amorphous silicon boron oxynitride (B/(Si+B) = 0.15, N/(N+O) = 0.75) | r²SCAN with HSE06's shift (remark: a learned potential made the glass) | calculated Eg (Tauc): 4.654 eV | n at 633 nm: 1.911
amorphous Ge0.05Se0.78S0.17 | r²SCAN with HSE06's shift (remark: a learned potential made the glass; this method failed a lab check: Tauc gap, between like materials) | calculated Eg (Tauc): 1.726 eV
amorphous Ge-S-Se (30 at.% S and 20 at.% Se, balance Ge) | r²SCAN with HSE06's shift (remark: a learned potential made the glass; this method failed a lab check: Tauc gap, between like materials) | calculated Eg (Tauc): 1.01 eV
amorphous Si0.91B0.09O1.96 | r²SCAN with HSE06's shift (remark: a learned potential made the glass) | calculated Eg (Tauc): 8.314 eV | n at 633 nm: 1.464
amorphous Hf80Y11Mg9 oxide | r²SCAN with HSE06's shift (remark: a learned potential made the glass) | calculated Eg (Tauc): 5.555 eV | n at 633 nm: 2.033
amorphous Ti0.6Ta0.31Ba0.09O2.06 | r²SCAN with HSE06's shift (remark: a learned potential made the glass) | calculated Eg (Tauc): 4.222 eV | n at 633 nm: 2.231
amorphous Ge14Sb6Te80 | r²SCAN with HSE06's shift (remark: a learned potential made the glass; this method failed a lab check: Tauc gap, between like materials) | calculated Eg (Tauc): 0.608 eV
amorphous Ti0.56Ba0.25Nb0.14Ga0.05O1.8 | r²SCAN with HSE06's shift (remark: a learned potential made the glass) | calculated Eg (Tauc): 4.338 eV | n at 633 nm: 2.103
amorphous Ge0.28Si0.4Te0.13Se0.19 | r²SCAN with HSE06's shift (remark: a learned potential made the glass; this method failed a lab check: Tauc gap, between like materials) | calculated Eg (Tauc): 0.820 eV
amorphous Ge34Te39Se27 | r²SCAN with HSE06's shift (remark: a learned potential made the glass; this method failed a lab check: Tauc gap, between like materials) | calculated Eg (Tauc): 0.743 eV
amorphous Hf0.59Nb0.23Al0.18O2.02 | r²SCAN with HSE06's shift (remark: a learned potential made the glass) | calculated Eg (Tauc): 4.397 eV | n at 633 nm: 2.107
amorphous Hf0.68Nb0.21Bi0.11O2.05 | r²SCAN with HSE06's shift (remark: a learned potential made the glass) | calculated Eg (Tauc): 4.339 eV | n at 633 nm: 2.137
amorphous Al0.5Hf0.25La0.2Si0.05O1.65 | r²SCAN with HSE06's shift (remark: a learned potential made the glass) | calculated Eg (Tauc): 5.850 eV | n at 633 nm: 1.859
amorphous zirconium lanthanum oxynitride (La/(Zr+La) = 0.15, N/(N+O) = 0.3) | r²SCAN with HSE06's shift (remark: a learned potential made the glass) | calculated Eg (Tauc): 3.36 eV | n at 633 nm: 2.391
amorphous Ge0.14As0.15Te0.2Se0.51 | r²SCAN with HSE06's shift (remark: a learned potential made the glass; this method failed a lab check: Tauc gap, between like materials) | calculated Eg (Tauc): 1.240 eV
amorphous Ge0.37Sb0.19Se0.44 | r²SCAN with HSE06's shift (remark: a learned potential made the glass; this method failed a lab check: Tauc gap, between like materials) | calculated Eg (Tauc): 0.712 eV